crystal; symmetry; case; experiment; theory; result
trigonal MgCl₂(0001)/tetragonal AgInSe₂(103) heterointerface, fit 2; -; -; -; r2SCAN+rVV10 with HSE06 band edges; "valence band lineup (MgCl₂ measured from AgInSe₂) -2.99 eV; conduction band lineup (MgCl₂ measured from AgInSe₂) 3.13 eV"
Au₂Pd₂Zn; C2/m, monoclinic; -; -; r²SCAN; ΔEf -0.27 eV per atom
C₁₄H₁₂BrF₃O₂; P2₁, monoclinic; -; -; HSE06; "computed minimum direct energy gap 5.04 eV; computed band gap including spin-orbit coupling 5.02 eV"
Ca₆Ga₂N; Fm3̄m, cubic; -; -; r²SCAN; "stiffness coefficient c11 35.6 GPa; stiffness coefficient c12 35.0 GPa; stiffness coefficient c44 33.4 GPa"
LaSnTa; P4/nmm, tetragonal; -; -; r²SCAN; ΔEf -0.39 eV per atom
ClLuO₄W; P1̄, triclinic; at T = 300 K; -; r²SCAN; "phonon thermal conductivity along the a axis 2.5 W/(m K); κph ∥ b 2.9 W/(m K); c-axis phonon thermal conductivity kph 2.5 W/(m K)"
RhY; P6₃/mmc, hexagonal; -; -; HSE06; density of states within about 0.4 eV of the Fermi energy 0.345 states/eV per atom
β-BiFeO₃; Pnma, orthorhombic; -; BiFeO3 (R3c): ordered moment = 3.75 μB (for Fe); r2SCAN+U; "largest spin magnetic moment in an atom-centered sphere 3.95 μ_B; splitting between spin-up and spin-down bands averaged over the top 1 eV of filled states 0.032 eV; avg. spin splitting (CBM to CBM + 1 eV) 0.015 eV; energy of the most stable non-altermagnetic spin configuration with respect to the most stable altermagnetic one 27 meV per magnetic atom"
Sr2Zn5Ga; Cmcm; -; -; r²SCAN; "strontium 4d density of states at the Fermi energy per eV per strontium atom 0.87; zinc 3d density of states at the Fermi energy per eV per zinc atom 0.008; gallium 4s density of states at the Fermi energy per eV per gallium atom 0.027; gallium 4p density of states at the Fermi energy per eV per gallium atom 0.87"
B₃O₈Rb₂Sb; P2₁/c, monoclinic; H interstitial; -; r2SCAN with HSE06 band edges; "(+1/-1) transition level above the valence band 3.74 eV; (+1/-1) transition level below the conduction band 1.93 eV"
Ga2BP3; Cmc21; -1.5% uniaxial strain along [010]; -; PBEsol; volume per atom 16.6 Å3/atom
Au5Ga; P21/m; -; -; r²SCAN; "average QTAIM atomic volume of Au 18.5 Å³; average QTAIM atomic volume of Ga 12.5 Å³"
Bi₃S₂Se₂; R3̄m, rhombohedral; spin-unpolarized; -; r2SCAN+rVV10; ΔEf -0.31 eV per atom
Al₅Co₄Ti; P4/mmm, tetragonal; -; -; r²SCAN; "mean Bader charge on titanium atoms 0.74 e; mean Bader charge on cobalt atoms -2.13 e; mean Bader charge on aluminum atoms 1.56 e"
CaMg₄Zn; P6̄m2, hexagonal; -; -; revTPSS; ΔEf -0.02 eV per atom
Ir₂NpSi₂; P4/nmm, tetragonal; -; -; r²SCAN; net magnetization 0.00 μB per atom
Cu₄Li₂S₃; C2/m, monoclinic; -; -; r2SCAN shifted to the HSE06 gap; "computed absorption onset relative to the band gap 0.29 eV; lowest photon energy with direct absorption coefficient α_dir ≥ 10 μm⁻¹ 2.13 eV; direct absorption coefficient at 589 nm 9.3 per μm; ideal solar cell efficiency η (thickness L = 0.5 μm, direct absorption) 22.8 %"
Pd₂Pt₃Sb₂; C2/m, monoclinic; -; -; r²SCAN; "L* 79; CIELAB a* (+ red, − green) 1; b* (CIELAB color) 5; CIELAB chroma C* 5"
Sr3Ca; Pm-3m; -; -; r²SCAN; "ε″ (interband, 3 eV) 2.2; ε″ (interband, 5 eV) 1.6"
Cu₂Se₃Si; Cc, monoclinic; -; -; r²SCAN; "valence band edge slope dE_v/dT at room temperature with fixed lattice parameters -0.05 meV/K; zero-point renormalization of the valence band maximum at fixed lattice parameters 8 meV; valence band edge shift at room temperature (fixed lattice) -9 meV"
Fm-3m Li2O(111) on R-3c Ga2O3(0001); -; -; -; r2SCAN+rVV10 with HSE06 band edges; "valence band lineup (Li₂O measured from Ga₂O₃) 1.08 eV; conduction band lineup (Li₂O measured from Ga₂O₃) 3.12 eV"
Cu₃S₂TaTe₂; Cmm2, orthorhombic; at T = 600 K; -; r²SCAN; "median heat-carrier MFP 32 nm; median vg (heat carriers) 1.8 km s⁻¹; median τ of heat-carrying phonons 17 ps"
C₁₀H₁₄CoN₂O₁₀P₂; P2₁/c, monoclinic; -; -; r2SCAN+rVV10; "size of the Co NMR quadrupolar coupling CQ 107 MHz; position of the highest-frequency peak in the cobalt NQR spectrum 22.9 MHz; Vzz(P) -3.54 ×10²¹ V/m²; EFG asymmetry (P) 0.63"
Al₃As₄In; P4̄3m, cubic; vanadium atom occupying an In lattice site, in the growth limit that most favours this defect; -; r2SCAN with HSE06 band edges; "ΔEf(q = +2) with the Fermi energy at the VBM 1.58 eV; ΔEf(q = +1) with the Fermi energy at the VBM 1.26 eV; ΔEf(q = 0) with the Fermi energy at the VBM 1.27 eV; ΔEf(q = -1) with the Fermi energy at the VBM 2.97 eV; ΔEf(q = -2) with the Fermi energy at the VBM 5.59 eV"